OFR2 gives Sc6InGa2S3 in #12 a cell volume V of 464.7 Å³ and a number of formula units Z of 2. PBEsol predicts that TiNi6Ga in #123 has a cell volume V (Z = 1) of 88.85 Å³. r2SCAN gives YGe3N3 in #1 a cell volume V of 1100 Å³ and a number of atoms in the cell of 70. r2SCAN+U predicts that SrY2NiO5 in #62 has a cell volume V of 477.0 Å³ and a number of atoms in the cell of 36.